Ti6C5 (C2/m), (110) surface, 13.1 Å film / hybrid DFT (HSE06) (remark: doubtful: it includes the strain energy of another functional's geometry) / surface energy: 3.02 J/m²
(NH4)2CrF5·6H2O (P-3c1, #165) / r2SCAN+U+rVV10 / mean Bader basin volume (N): 17.6 Å³ / mean Bader basin volume (H): 1.8 Å³ / mean Bader basin volume (Cr): 7.8 Å³ / mean Bader basin volume (O): 16.9 Å³ / mean Bader basin volume (F): 16.9 Å³